Simulation summary

| Formula | Symmetry | System | Method | Remark | Result | measured |
|---|---|---|---|---|---|---|
| Sc5HfAg4 | P4/mmm | - | r2SCAN | - | R at λ = 450 nm 44 %; R at λ = 550 nm 40 %; R at λ = 633 nm 48 %; R at λ = 650 nm 51 % | - |
| R-3m RbLuO2(10-14) on R-3m YOF(0001), fit 2 | - | - | r²SCAN+rVV10 | - | work of separation 0.583 J/m^2; shortest interfacial contact distance 2.30 angstrom; interfacial dipole -1.80 eV | - |
| N4Sr4Zr | P-1 | - | r2SCAN | - | average phonon frequency of the Sr atoms 132 cm-1; average phonon frequency of the Zr atoms 231 cm-1; average phonon frequency of the N atoms 374 cm-1 | - |
| Sb1.917Rh0.083Te3 | R-3m | random substitutional alloy | r²SCAN+rVV10 | - | mixing enthalpy 1.6 meV per atom; regular-solution interaction parameter 0.101 eV per shared site; net spin magnetic moment per atom 0.00 μ_B/atom; density 6.39 g/cm^3; volume in excess of the Vegard's law prediction 0.3 % | - |
| Zn0.891Cd0.109S | F-43m | random substitutional alloy | r2SCAN | - | V/N 20.1 Å³ per atom | - |
| NaTbSnCl6 | P-31c | - | r²SCAN+rVV10 shifted to the HSE06 gap | 4f levels left out | direct absorption onset at α = 1 μm⁻¹ 4.40 eV; calculated onset–gap separation (E_onset − E_gap) 0.29 eV; direct absorption onset at α = 10 μm⁻¹ 4.57 eV; 589 nm absorption coefficient due to k-conserving transitions 0.00 per μm; limiting efficiency of a 0.5-micrometre-thick solar cell based on the direct absorption spectrum 0.0 % | - |
| Ba2CaCr2O6 | I4/mmm | - | r²SCAN+U | - | critical temperature for antiferromagnetic order 49 K; magnetic transition temperature from mean-field theory (MFT) 79 K; Curie–Weiss temperature 68 K; bandwidth of spin-wave excitations 28 meV; maximum magnon velocity 1.4 km/s; velocity of the slowest spin waves 0.73 km/s | - |
| 1L-WSe2 supported on CuZn(110) | - | - | r²SCAN+rVV10 | - | sheet-to-surface distance 2.683 angstrom; work function Φ of the contact 4.802 eV; vacuum level with the sheet relative to that without it -0.650 eV | - |
| Sr6SeTeS4 | C2 | - | HSE06 | - | calculated energy band gap 3.01 eV | - |
| alpha-PbO2-type germanium dioxide | - | Pd replacing Ge, sublattice concentration 1/8 | r²SCAN+rVV10 | - | substitution energy 4.33 eV | - |
| P-3m1 MgBr2(0001) on R-3m NaInSe2(01-12) | - | - | r²SCAN+rVV10 with HSE06 band edges | - | hole barrier from MgBr2 into NaInSe2 -1.36 eV; electron barrier from NaInSe2 into MgBr2 2.32 eV | - |
| CdTe2Zn | Cm | - | r²SCAN + SOC | - | largest principal value of the undoped σ/τ tensor at 600 K 2.8e-05 ×10¹⁸ per Ω m s; largest principal value of the undoped σ/τ tensor at 900 K 0.0025 ×10¹⁸ per Ω m s; undoped σ/τ along the second-best conducting axis at 600 K 2.7e-05 ×10¹⁸ per Ω m s; undoped σ/τ along the second-best conducting axis at 900 K 0.0025 ×10¹⁸ per Ω m s; undoped electrical conductivity normalised by relaxation time τ (third principal axis, 600 K) 2.7e-05 ×10¹⁸ per Ω m s; undoped electrical conductivity normalised by relaxation time τ (third principal axis, 900 K) 0.0024 ×10¹⁸ per Ω m s | - |
| Ni5O24P6Te | R3 | - | r²SCAN+U | - | incompressibility 116 GPa | - |
| Ac2Hg3O6 | C2/m | - | r2SCAN | - | number of 5d electrons per mercury atom in filled states 9.6; mean energy of the filled mercury 5d states measured from the valence band edge -6.16 eV; number of 6d electrons per actinium atom in filled states 1.1; mean energy of the filled actinium 6d states measured from the valence band edge -2.28 eV; number of 5f electrons per actinium atom in filled states 0.5; mean energy of the filled actinium 5f states measured from the valence band edge -1.75 eV | - |
| O6PaPbW | P-31c | - | r2SCAN | - | total magnetic moment per atom 0.11 μ_B/atom | - |
| Cu2Sb2Se5 | C2/m | - | r²SCAN+rVV10 | - | average Bader charge of Cu 0.47 e; average Bader charge of Sb 0.92 e; average Bader charge of Se -0.56 e | - |
| bilayer of CrPS3 | - | - | r²SCAN+rVV10 | this method failed a lab check: work of separation | work of separation 0.265 J/m^2 | - |
| I-42d CuAlTe2(110)/I-42d AgInSe2(110) interface | - | - | r²SCAN+rVV10 with HSE06 band edges | not checked against measurements | hole barrier from CuAlTe2 into AgInSe2 0.48 eV; electron barrier from AgInSe2 into CuAlTe2 1.71 eV | - |
| Ba2Sr3CaS6 | C2/m | - | r²SCAN+rVV10 | - | electron effective mass along [101] 0.42 m_e; effective electron mass in the b direction 0.43 m_e; electron effective mass along a direction 2° from [10−1] 0.47 m_e | - |
| yttrium oxysulfide | Immm | - | r2SCAN | - | distance to the convex hull 79 meV per atom; energy of cohesion 6.81 eV atom⁻¹; density 4.15 g/cm^3 | Y2O2S (hexagonal, P-3m1): density 4.9 g/cm³ |
| Ca2Pd9Sc | P4/mmm | - | r2SCAN | - | absorptive part of the interband relative permittivity at 0.5 eV 37; absorptive part of the interband relative permittivity at 0.75 eV 12; absorptive part of the interband relative permittivity at 1 eV 18; absorptive part of the interband relative permittivity at 1.25 eV 19; absorptive part of the interband relative permittivity at 1.5 eV 20; absorptive part of the interband relative permittivity at 2 eV 21 | - |
| alpha-arsenic | - | holes | r²SCAN + SOC | The undoped crystal's own electrons and holes change the coefficient by 10 μV/K or more up to 10²⁰ per cm³ at 300 K, up to 10²¹ at 600 K and up to 10²¹ at 900 K, and the second set's often at heavier doping and lower temperature too. Those values hang on the overlap, and on giving electrons and holes the same relaxation time. r2SCAN can close a real gap. HSE06 gives these bands no gap | max. power factor/τ (T = 300 K) 1.8 ×10¹⁰ W/(m K² s); max. power factor/τ (T = 600 K) 7.5 ×10¹⁰ W/(m K² s); max. power factor/τ (T = 900 K) 17 ×10¹⁰ W/(m K² s) | - |
| Rh2Ru | I4/mmm | - | r2SCAN | - | average Bader charge of Ru 0.19 e; average Bader charge of Rh -0.09 e | - |
| As2HfSi2Ti | P4mm | - | r2SCAN | - | elastic stiffness constant C11 261 GPa; elastic stiffness constant C12 71.8 GPa; elastic stiffness constant C13 64.9 GPa; elastic stiffness constant C33 263 GPa; elastic stiffness constant C44 74.5 GPa; elastic stiffness constant C66 135 GPa | - |
| Ag2Cl8KMo | P-1 | - | r²SCAN+U+rVV10 | - | DOS-weighted average of E − E_F over occupied Cl 3p states -2.75 eV | - |
| Ag3C6LiNa2 | R32 | - | HSE06 | doubtful: two programs disagree under PBEsol | calculated energy band gap 3.23 eV | - |
| Cd2Se5Zn3 | I-4m2 | ε_biax = +3.6% in the (001) plane | HSE06 | - | V/N 26.0 Å³ per atom | - |
| Mg2Rh5B4 | Fmmm | - | r2SCAN | - | modulus of elasticity in shear 78.0 GPa; Young modulus 204 GPa; Poisson ratio 0.31; density 7.14 g/cm^3; bulk modulus (K) 176 GPa; elastic anisotropy index Aᵁ 0.56 | - |
| amorphous Ge38Sb22Te40 | - | - | r²SCAN+rVV10 | a learned potential made the glass | density 5.63 g/cm^3 | - |
| LaInSe2 | Amm2 | - | r²SCAN+rVV10 | - | effective mass of holes in the a direction 0.22 m_e; hole eff. mass (b direction) 0.37 m_e; m*_h,∥c 1.1 m_e | - |
| CoMoPt2 | Pmma | - | r2SCAN | - | V/N 14.3 Å³ per atom | - |
| AgAu2Pb | Cmc21 | ε_biax = -2.25% in the (100) plane | r2SCAN | doubtful | density of states within about 0.2 eV of the Fermi energy 0.379 states/eV per atom | - |